Experimentally, BeO (P63mc) has a = 2.69, c = 4.34 Å (bromellite, wurtzite type). optB86b-vdW predicts that wurtzite beryllium oxide has an a-axis lattice constant of 2.705 angstrom and a lattice parameter c of 4.394 angstrom.

r2SCAN+rVV10 gives CaI2·6H2O (P321, #150) an enthalpy of formation of -1.21 eV atom⁻¹.

HSE gives Na2HgGeSe4 (I-42m, #121) a calculated band gap of 1.98 eV.

r²SCAN gives ordered Sr1.5Ca0.5Au3Sn2 (R-3m, #166) a hyperbolic bandwidth of 0.00 eV and a mean imaginary part of the interband dielectric function from 800 to 2500 nm of 38.

r2SCAN+rVV10 gives tetragonal CoSn2(100)/cubic HfO2(111) a shortest film–substrate distance of 2.19 angstrom and a dipole potential step across the interface of 0.140 eV.

rVV10 gives MnCoNi4 (Pmm2) (at 20 GPa) a total magnetic moment per atom of 0.89 Bohr magnetons per atom.

r2SCAN+rVV10 shifted to the HSE06 gap predicts that K2HgPo (Fm-3m, #225) has a refractive index n (λ → ∞) of 2.65, a high-frequency dielectric constant ε_∞ of 7.02, a refractive index at a wavelength of 589 nm of 3.41, a direct absorption onset at α = 1 μm⁻¹ of 2.15 eV, a calculated absorption onset energy minus bandgap of 0.14 eV and a direct absorption onset at α = 10 μm⁻¹ of 2.45 eV.

r2SCAN+rVV10 predicts that Cs5BiF2 (Cmcm) has a calculated min. direct gap of 0.61 eV and a calculated fundamental gap including spin–orbit effects of 0.30 eV.

r²SCAN predicts that NdNbO4 (C2/c) (at 300 K) has a κ_L along a in a single 100 nm grain of 3.1 W m-1 K-1, a phonon thermal conductivity in the b direction inside one 100 nm grain of 2.5 W m-1 K-1 and a phonon thermal conductivity in the c direction inside one 100 nm grain of 3.5 W m-1 K-1.

r²SCAN gives clinosafflorite (cobalt diarsenide) an average phonon frequency ⟨ω⟩ of 219 cm-1, a Debye temperature from the mean phonon frequency of 420 K, a width of the widest forbidden frequency range between phonon bands of 0 cm-1, a zero-point energy of 40.7 meV per atom and a specific isochoric heat capacity c_v at T = 298 K of 0.325 J g⁻¹ K⁻¹.

r²SCAN predicts that Ba3Pt4As4 (Immm) has a Ba 5d PDOS at E_F (states/eV/Ba atom) of 0.19, a Pt 5d PDOS at E_F (states/eV/Pt atom) of 0.33, an As 4s PDOS at E_F (states/eV/As atom) of 0.030 and an As 4p PDOS at E_F (states/eV/As atom) of 0.41.

r2SCAN+rVV10 gives AuSb3 (Cmmm, #65) an enthalpy of formation of 0.01 eV atom⁻¹.

r2SCAN+D3(BJ) gives a neutral vacancy on the S sublattice (next to 3 Al and 1 Ga) in a sheet of GaAlS3 (20-atom supercell) (remark: doubtful) an EA of 3.78 eV.

r²SCAN gives Ta3B2 (P4/mbm, #127) (for T = 600 K) a cutoff frequency for 50% of the phonon heat transport of 130 cm-1 and a cutoff frequency for 90% of the phonon heat transport of 181 cm-1.

r2SCAN+rVV10 gives Ge20As30Se50 glass (remark: a learned potential made the glass; this method failed its lab check; its conductivities tend to be low) an Allen-Feldman thermal conductivity at 100 K of 0.136 W m-1 K-1, an Allen-Feldman thermal conductivity at 150 K of 0.145 W m-1 K-1, an Allen-Feldman thermal conductivity at 200 K of 0.148 W m-1 K-1, an Allen-Feldman thermal conductivity at 250 K of 0.150 W m-1 K-1, an Allen-Feldman thermal conductivity at 400 K of 0.153 W m-1 K-1 and an Allen-Feldman thermal conductivity at 500 K of 0.153 W m-1 K-1.

r²SCAN predicts that Ti2CN (R-3m) has an unscreened Drude plasma frequency ħω_p of 6.32 eV, a smallest principal value of unscreened ħω_p of 6.14 eV, a ħω of the lowest plasmon of 12.21 eV, a solar-weighted absorptance of an optically thick sample of 47 %, a visible light transmittance of a 10 nm film of 51 % and a hyperbolic bandwidth of 0.00 eV.

GGA-PBEsol gives Sn4SSeTe2 (R3m) (+3.6% biaxial strain in the (11-20) plane) an average in-plane stress (tensile positive) of 2.265 GPa.

GGA-PBEsol predicts that TaAu3 (P4/mmm, #123) has an atomic volume of 17.0 A^3/atom.

r²SCAN predicts that KFe12Sn3Sb3 (P-62m, #189) has a modulus of rigidity of 34 GPa and an elastic modulus (E) of 88 GPa.

r²SCAN predicts that Y2WCoSi2C (Cm) has an Y 4d PDOS at E_F (states/eV/Y atom) of 0.67, a W 5d PDOS at E_F (states/eV/W atom) of 0.95, a Co 3d PDOS at E_F (states/eV/Co atom) of 0.92, a Si 3p PDOS at E_F (states/eV/Si atom) of 0.19 and a C 2p PDOS at E_F (states/eV/C atom) of 0.17.

r2SCAN+rVV10 predicts that La3ZrSb5 (P63/mcm, #193) has a bulk modulus of 66 GPa.

r²SCAN predicts that RhIrCuSi (F-43m, #216) has a modulus of rigidity of 94.0 GPa, an elastic modulus (E) of 253 GPa, a negative ratio of transverse to axial strain of 0.34, a density of 12.8 g/cm³, a hydrostatic bulk modulus of 269 GPa and a universal elastic anisotropy (A_U) of 0.05.

r²SCAN gives Sn5Te6 (C2/m, #12) a modulus of rigidity of 16 GPa and an elastic modulus (E) of 42 GPa.

r²SCAN gives Ti4Co3Rh (R-3m, #166) a volume-normalized absorption cross section of a small nanosphere in water (400–700 nm) of 8.3 μm²/μm³ and a volume-normalized absorption cross section of a small nanosphere in water (700–1350 nm) of 5.8 μm²/μm³.